r²SCAN with HSE06 band edges gives Eu on Zn's site in smithsonite (ZnCO3) (R-3c) a unpaired electrons (charge +1) of 6 and a unpaired electrons (charge 0) of 7. r²SCAN with HSE06 band edges predicts that a Nb-for-Hf substitution in Bi6HfO8(PO4)2 (C2) (remark: further charges may be stable) has a unpaired electrons (charge +1) of 0.00, a unpaired electrons (charge 0) of 1 and a unpaired electrons (charge -3) of 0.00. r²SCAN+rVV10 with HSE06 band edges predicts that a vacant Cd site in Mg2CdTe3 (Cc) has a unpaired electrons (charge +2) of 0.00, a unpaired electrons (charge -1) of 1 and a unpaired electrons (charge -2) of 0.00. r²SCAN+rVV10 with HSE06 band edges predicts that a P-for-Se substitution in BiAl2Se4 (P4/nnc) (remark: further charges may be stable) has a unpaired electrons (charge +1) of 0.00, a unpaired electrons (charge 0) of 1 and a unpaired electrons (charge -1) of 0.00. r²SCAN with HSE06 band edges gives a vacant As site in CaMg2As2 (P-3m1) (remark: further charges may be stable) a unpaired electrons (charge +2) of 1 and a unpaired electrons (charge +1) of 0.00. r²SCAN with HSE06 band edges gives a N-for-O substitution in AlGeO3 (P-31m) a unpaired electrons (charge 0) of 1 and a unpaired electrons (charge -1) of 0.00. r²SCAN with HSE06 band edges gives a Te-for-As substitution in MgAs2 (I4122) a unpaired electrons (charge +1) of 0.00 and a unpaired electrons (charge 0) of 1. r²SCAN with HSE06 band edges gives P on Si's site in Bi2Si3O9 (P63/m) a unpaired electrons (charge +1) of 0.00, a unpaired electrons (charge 0) of 1 and a unpaired electrons (charge -1) of 0.00. r²SCAN with HSE06 band edges gives a Si-for-vanadium substitution in RbCu2VS4 (Ama2) (remark: further charges may be stable) a unpaired electrons (charge 0) of 1 and a unpaired electrons (charge -1) of 0.00. r²SCAN with HSE06 band edges gives a Li-for-Mg substitution in MgZnSeS (R3m) (remark: further charges may be stable) a unpaired electrons (charge 0) of 1 and a unpaired electrons (charge -1) of 0.00. r²SCAN+rVV10 with HSE06 band edges gives an Al-for-Si substitution in Si2SeS3 (Cm) (remark: further charges may be stable) a unpaired electrons (charge 0) of 1 and a unpaired electrons (charge -1) of 0.00. r²SCAN with HSE06 band edges gives a N-for-O substitution in TiSnO4 (I41md) (site 8b, x/a = 0, y/b = 0.2, z/c = 0.24) a unpaired electrons (charge 0) of 1 and a unpaired electrons (charge -1) of 0.00. r²SCAN with HSE06 band edges predicts that P on Si's site in chalcopyrite BeSiAs2 (I-42d) has a unpaired electrons (charge +1) of 0.00 and a unpaired electrons (charge 0) of 1. r²SCAN with HSE06 band edges predicts that N on the Al site in Li3AlN2 (Ia-3) has a unpaired electrons (charge +2) of 0.00, a unpaired electrons (charge +1) of 1, a unpaired electrons (charge 0) of 0.00, a unpaired electrons (charge -2) of 2 and a unpaired electrons (charge -3) of 1. r²SCAN with HSE06 band edges predicts that Cu on the vanadium site in ilmenite-type CuVO3 (R-3) (remark: further charges may be stable) has a unpaired electrons (charge -1) of 1, a unpaired electrons (charge -2) of 2, a unpaired electrons (charge -3) of 1 and a unpaired electrons (charge -4) of 0.00. r²SCAN with HSE06 band edges predicts that C on O's site in parawollastonite (CaSiO3) (P21/c) (site 4e at 0.27 0.12 0.39) has a unpaired electrons (charge +4) of 0.00, a unpaired electrons (charge +3) of 1, a unpaired electrons (charge +2) of 0.00, a unpaired electrons (charge +1) of 1, a unpaired electrons (charge 0) of 2 and a unpaired electrons (charge -1) of 1. r²SCAN+rVV10 with HSE06 band edges predicts that a N-for-S substitution in InGaS3 (Cmc21) (Wyckoff site 4a, x = 0, y = 0.28, z = 0.24) has a unpaired electrons (charge +2) of 1, a unpaired electrons (charge +1) of 0.00, a unpaired electrons (charge 0) of 1 and a unpaired electrons (charge -1) of 0.00. r²SCAN with HSE06 band edges predicts that an Al-for-Sn substitution in K2NiF4-type Ba2SnO4 (remark: further charges may be stable) has a unpaired electrons (charge 0) of 1 and a unpaired electrons (charge -1) of 0.00. r²SCAN with HSE06 band edges predicts that a vacant Al site in CNAS (Ca3Al3NbSi2O14) (remark: further charges may be stable) has a unpaired electrons (charge +3) of 0.00, a unpaired electrons (charge +1) of 0.00, a unpaired electrons (charge -2) of 1 and a unpaired electrons (charge -3) of 0.00. r²SCAN with HSE06 band edges gives a Nb-for-Zr substitution in CaZrV2O8 (I-4m2) a unpaired electrons (charge +1) of 0.00, a unpaired electrons (charge 0) of 1 and a unpaired electrons (charge -1) of 0.00. r²SCAN with HSE06 band edges predicts that Ba on the Mg site in BaMg(CO3)2 (R-3c) (remark: further charges may be stable) has a unpaired electrons (charge +1) of 1, a unpaired electrons (charge 0) of 0.00 and a unpaired electrons (charge -2) of 0.00. r²SCAN with HSE06 band edges gives La on Mg's site in MgO (Fm-3m) (remark: further charges may be stable) a unpaired electrons (charge +1) of 0.00 and a unpaired electrons (charge 0) of 1. r²SCAN+rVV10 with HSE06 band edges predicts that a Br-for-S substitution in AuPS4 (P-1) (site multiplicity 2, Wyckoff letter i, coordinates 0.33, 0.97, 0.83) has a unpaired electrons (charge +1) of 0.00, a unpaired electrons (charge 0) of 1 and a unpaired electrons (charge -1) of 0.00. r²SCAN with HSE06 band edges predicts that a vacant Ti site in CaHfTi2O7 (P-1) (site multiplicity 2, Wyckoff letter i, coordinates 0.08, 0.48, 0.25) has a unpaired electrons (charge -4) of 0.00.